| compound | space group | theory | remark | result |
|---|---|---|---|---|
| Au₃Nb deposited on HfO₂ | - | DFT-r2SCAN | a learned potential made the glass; this method failed a lab check: effective work function on HfO₂ | Φm,eff 4.60 eV |
| RbInTe₂ | I4/mcm, no. 140 | r2SCAN+SOC | - | intrinsic σ/τ at 600 K 3e-05 ×10¹⁸ per Ω m s; intrinsic σ/τ at 900 K 0.0032 ×10¹⁸ per Ω m s |
| BiInS₂ | P2₁/m, no. 11 | r2SCAN+rVV10 | - | S 3p orbital occupancy per atom 4.6; mean energy of the filled sulfur 3p states measured from the valence band edge -3.17 eV |
| Mo₄Rh₂Ir₃ | C2/m, no. 12 | DFT-r2SCAN | - | mean interband ε″ (800–2500 nm) 73 |